r2SCAN with HSE06 band edges gives N_{S} in orthorhombic CuBi2KS4 (space group Cmc21) (4a (0, 0.27, 0.64)) (remark: further charges may be stable) a PL band width W(300 K) for electron capture by the 0 state of 0.37 eV.

r2SCAN with HSE06 band edges predicts that V_{F} in orthorhombic PtF4 (space group Fdd2) (16b (0.12, 0.09, 0.78)) (remark: further charges may be stable) has a full width at half maximum of the emission band at 300 K for hole capture at charge -1 of 0.37 eV.

r2SCAN with HSE06 band edges predicts that Y_{Ge} in pyrochlore Y2Ge2O7 (remark: further charges may be stable) has a PL band width W(300 K) for electron capture by the 0 state of 0.71 eV.

r2SCAN+rVV10 with HSE06 band edges predicts that V_{Se} in orthorhombic AgLaBaSe2S (space group Cmcm) (remark: further charges may be stable) has a PL band width W(300 K) for electron capture by the +2 state of 0.43 eV.

r2SCAN with HSE06 band edges gives Pd_{i} in tetragonal TiPdO4 (space group I41md) (remark: further charges may be stable) a full width at half maximum of the emission band at 300 K for hole capture at charge +3 of 0.42 eV.

r2SCAN with HSE06 band edges predicts that V_{O} in monoclinic Sr3B6O11F2 (space group P21) (2a (0.31, 0.02, 0.69)) (remark: further charges may be stable) has a full width at half maximum of the emission band at 300 K for hole capture at charge +1 of 1.17 eV.

r2SCAN with HSE06 band edges gives K on Ba's site in BaSr2MgSi2O8 (space group P-3m1) (remark: further charges may be stable) a PL band width W(300 K) for electron capture by the 0 state of 0.81 eV.

r2SCAN with HSE06 band edges gives H_{i} in monoclinic NbLi3O4 (space group P2/c) (remark: further charges may be stable) a full width at half maximum of the emission band at 300 K for hole capture at charge -1 of 1.08 eV.

r2SCAN+rVV10 with HSE06 band edges gives Te on Sb's site in Sb2S3 (space group C2/m) (site 4i at 0.13 0 0.49) a full width at half maximum of the emission band at 300 K for hole capture at charge -1 of 0.33 eV.

r2SCAN with HSE06 band edges gives Zr on Y's site in Sr6YAl(BO3)6 (space group R-3) a full width at half maximum of the emission band at 300 K for hole capture at charge 0 of 0.81 eV.

r2SCAN+rVV10 with HSE06 band edges predicts that Na_{Ba} in hexagonal BaTe (space group P63/mmc) (remark: further charges may be stable) has a PL band width W(300 K) for electron capture by the 0 state of 0.32 eV.

r2SCAN+rVV10 with HSE06 band edges predicts that V_{Se} in monoclinic Ba6Te3SeS2 (space group C2/m) (remark: further charges may be stable) has a PL band width W(300 K) for electron capture by the +2 state of 0.33 eV.